DFT results

Compound, Symmetry, Case, Method, Remark, Result
K4B10O15(OH)4, "C2/c, #15", -, r²SCAN, -, electron effective mass 0.63 electron masses
Y2Cu3ZnAl4 intermetallic, "P-4m2, #115", -, r²SCAN, -, interband ε2 (0.5 eV) 52; interband ε2 (0.75 eV) 34; interband ε2 (1 eV) 30; interband ε2 (1.25 eV) 23; interband ε2 (1.5 eV) 14; interband ε2 (2 eV) 6.2
lutetium molybdenum oxide (LuMoO4), "P-1, #2", -, HSE, -, computed least direct gap 2.36 eV; computed band gap with spin-orbit coupling 2.24 eV; density 7.08 g/cm³; energy above competing phases 71 meV/atom
K2As2P, Fmmm, -, r2SCAN+rVV10 shifted to the HSE06 gap, -, refractive index at 589 nm (along a) 2.70; refractive index at 589 nm (along b) 1.98; refractive index at 589 nm (along c) 1.99
Zn3Sn2P4Te, "I-4m2, #119", temperature: 300, Boltzmann equation in r2SCAN+rVV10, -, "mean lattice thermal conductivity in r2SCAN with dispersion forces at 300 K 19.0 W/(m K); lattice thermal conductivity in its worst direction at 300 K by the Boltzmann equation in r2SCAN 11.00 W/(m K); ratio of the best direction's lattice thermal conductivity to the worst's at 300 K by the Boltzmann equation in r2SCAN 2.09; mean width of the phonons, as a share of their frequency, at 300 K by the Boltzmann equation in r2SCAN 0.50 %; share of the lattice thermal conductivity that is tunnelling between modes at 300 K by the Boltzmann equation in r2SCAN 0.00 %"
BaNi2, P21/m, -, r2SCAN+rVV10, -, plasma frequency 2.47 eV; rms Fermi velocity 2.76 ×10⁵ m/s; resistivity times mean free path 25.4 ×10⁻¹⁶ Ω m²; lowest plasma frequency 1.52 eV; highest plasma frequency 2.87 eV; resistivity times mean free path along best axis 18.5 ×10⁻¹⁶ Ω m²
SrGa4O7, Pmn21, -, r²SCAN, signs depend on the cell's orientation, piezoelectric stress coefficient (e15) 0.27 C/m²; piezoelectric stress coefficient (e24) 0.43 C/m²; piezoelectric stress coefficient (e31) 0.20 C/m²; piezoelectric stress coefficient (e32) 0.12 C/m²; piezoelectric stress coefficient (e33) 2.05 C/m²
Cr3RuRh4, I4/mmm, -, r²SCAN, -, magnetic moment 0.00 μB per atom
yttrium bismuth oxide (YBi15O24), "Pm, #6", -, r²SCAN, -, hole mass (along b) 3.2 m_e; hole mass (at 9° from c) 3.8 m_e; hole mass (at 9° from the normal to the bc plane) 5.6 m_e
NbCoRuGa intermetallic, "F-43m, #216", -, r²SCAN, -, volume 14.0 Å³ per atom
Ca3PBr3, "I4_132, #214", -, r2SCAN+rVV10, -, bulk modulus 29 GPa
Hg4MnSe2Te3, "Imm2, #44", -, GGA-PBEsol, not the ground state, lowest optical phonon at the zone centre (negative if imaginary) 17.01 cm⁻¹
Ti2ICl5, Amm2, -, r2SCAN+U+rVV10, -, energy above hull 39 meV/atom; density 3.04 g/cm³; formation energy with spin-orbit coupling -1.696 eV/atom
barium palladium telluride (BaPdTe), "I4_1md, #109", "H at an interstitial site (H_i), under the most favorable growth conditions for the defect", r2SCAN+rVV10 with HSE06 band edges, -, formation energy with Fermi level at valence band top (charge +1) 1.20 eV; formation energy with Fermi level at valence band top (charge 0) 1.12 eV; formation energy with Fermi level at valence band top (charge -1) 1.14 eV
Ni6IrPd, P4/mmm, 193Ir Mössbauer spectrum, r²SCAN, -, isomer shift against Ir metal (Ir) 0.77 mm/s
Ni6AlSn, P4/mmm, -, r²SCAN, -, nearest neighbours (Ni–Al) 2.48 Å; nearest neighbours (Ni–Ni) 2.48 Å; nearest neighbours (Ni–Sn) 2.56 Å
Mg2OsH6, Fm-3m, holes, HSE06 + SOC, "The holes are so heavy that they may hop rather than move in bands, which the calculation assumes", Seebeck coefficient at 600 K (doping 1e+18 per cm³) 868 μV/K; Seebeck coefficient at 600 K (doping 1e+19 per cm³) 670 μV/K; Seebeck coefficient at 600 K (doping 1e+20 per cm³) 472 μV/K; Seebeck coefficient at 600 K (doping 1e+21 per cm³) 274 μV/K
β-Si3N4, -, "B-for-N substitution (BN), 2c position, (x, y, z) = (1/3, 2/3, 0.25)", DD-RSH-CAM, -, transition level above valence band (+2/+1) 0.94 eV; transition level below conduction band (+2/+1) 5.98 eV; transition level above valence band (+1/0) 1.49 eV; transition level below conduction band (+1/0) 5.42 eV; transition level above valence band (0/-1) 4.39 eV; transition level below conduction band (0/-1) 2.53 eV
crystalline NbAlC2 on amorphous HfSiO4 with 7 O/nm² between them, -, -, r²SCAN, a learned potential made the glass; this method failed its lab check, effective work function 4.265 eV
yttrium tungsten oxide (Y6WO12), "R-3, #148", "+2.4% uniaxial deformation along [0001], cell otherwise fixed", r²SCAN, -, lowest optical phonon at the zone centre (negative if imaginary) 110.0 cm⁻¹
copper oxide (Cu2O3), "Fdd2, #43", -, r²SCAN, -, shear modulus 55.6 GPa; Young's modulus 144 GPa; Poisson ratio 0.30; density 5.93 g/cm³; hydrostatic bulk modulus 100 GPa; universal anisotropy index 3.4
calcium nickel boride (Ca3Ni7B2), "R-3m, #166", -, r2SCAN + SOC, "The undoped crystal's own electrons and holes change the coefficient by 10 μV/K or more up to 10²¹ per cm³ at 300 K, up to 10²¹ at 600 K and up to 10²¹ at 900 K, and the second set's often at heavier doping and lower temperature too. Those values, of which some even have their sign reversed, hang on the overlap, and on giving electrons and holes the same relaxation time. r2SCAN can close a real gap. HSE06 gives these bands no gap", "undoped Seebeck coefficient (a, 300 K) -17 μV/K; undoped Seebeck coefficient (a, 600 K) -18 μV/K; undoped Seebeck coefficient (a, 900 K) -13 μV/K; undoped Seebeck coefficient (c, 300 K) -21 μV/K; undoped Seebeck coefficient (c, 600 K) -29 μV/K; undoped Seebeck coefficient (c, 900 K) -26 μV/K"
thallium lanthanum iodide (TlLaI), "R-3m, #166", -, r2SCAN shifted to the HSE06 gap + SOC, -, computed onset above band gap 0.57 eV; onset of direct absorption at 10 per μm 1.38 eV; direct absorption at 589 nm 35 per μm; efficiency of an ideal solar cell 0.5 μm thick by direct absorption 7.4 %
Zr3Ir2PdZn3 intermetallic, "P-62m, #189", -, r²SCAN, -, mean Bader charge (Zr) 1.68 e; mean Bader charge (Ir) -1.93 e; mean Bader charge (Pd) -1.09 e; mean Bader charge (Zn) -0.04 e
YPdGa2 intermetallic, "Cmcm, #63", -, r²SCAN, -, resistivity at 300 K (a) 22 μΩ cm; resistivity at 300 K (b) 24 μΩ cm; resistivity at 300 K (c) 23 μΩ cm
BaSm2Te4, Pnma, (101) surface, r²SCAN, -, surface energy 0.54 J/m²
V2MnAl intermetallic, "Immm, #71", -, r²SCAN, -, computed band gap 0.00 eV
La5Rh intermetallic, "C2/m, #12", -, r²SCAN, -, shear modulus 14.1 GPa; Young's modulus 35.7 GPa; Poisson ratio 0.27; density 6.56 g/cm³; hydrostatic bulk modulus 24.4 GPa; universal anisotropy index 1.5
hexagonal La2O3, P-3m1, "interstitial P, in the growth that favours it most", r2SCAN with HSE06 band edges, -, formation energy with Fermi level at valence band top (charge -2) 11.82 eV; formation energy with Fermi level at valence band top (charge -3) 14.51 eV
YRhTeO6, "P-31c, #163", -, r²SCAN, -, electron Frohlich coupling 4.68; electron polaron binding 286 meV; mean longitudinal polar phonon 57 meV
Mg3In2Sn2 intermetallic, "C2/m, #12", -, r²SCAN, -, mean Bader basin volume (Mg) 8.0 Å³; mean Bader basin volume (In) 33.7 Å³; mean Bader basin volume (Sn) 43.8 Å³
InGa2BSb4, "Pm, #6", -, GGA-PBEsol, -, lowest optical phonon at the zone centre (negative if imaginary) 27.47 cm⁻¹